r2SCAN meta-GGA run on Mg3SnO4 (Cmmm, no. 65) finished: unit cell volume = 179.1 Å³, number of formula units Z = 2
r2SCAN meta-GGA run on SnSi3 (P3m1) finished: unit cell volume = 93.80 Å³, number of formula units Z = 1, volume per atom = 23.45 Å³
r2SCAN meta-GGA run on Y5MgCu4 (P4/mmm) finished: volume of the unit cell = 222.2 Å³, number of formula units Z = 1
HSE06 hybrid DFT run on GaP (P42/mnm, no. 136) finished: conventional cell volume = 172.2 Å³, number of atoms in the cell = 8
BEEF-vdW run on Al8N5P3 (P3m1) finished: cell volume V (16 atoms) = 223.0 Å³
MACE-MPA-0 (machine-learned potential) run on Nb4V2Mo3 (P-3m1, no. 164) finished: unit cell volume (Z = 1) = 147.3 Å³
BEEF-vdW run on Ba6As4BiSb (P31m, no. 157) finished: unit cell volume (Z = 1) = 482.6 Å³
rev-vdW-DF2 run on MoSTe (R-3m) finished: cell volume (hexagonal axes, Z = 6) = 374.7 Å³